Calculated properties

* CoSbO4 (space group Cmmm): r2SCAN+U field gradient Vzz (Co) 1.07 ×10²¹ V/m², field gradient's asymmetry (Co) 0.63, quadrupole coupling size (Co) 10.9 MHz, highest NQR line (Co) 2.24 MHz, field gradient Vzz (Sb) -9.76 ×10²¹ V/m², field gradient's asymmetry (Sb) 0.86
* C4H14ClErO9 (space group C2/c): r2SCAN+rVV10 field gradient Vzz (Cl) 2.21 ×10²¹ V/m², field gradient's asymmetry (Cl) 0.27, quadrupole coupling size (Cl) 4.37 MHz, highest NQR line (Cl) 2.21 MHz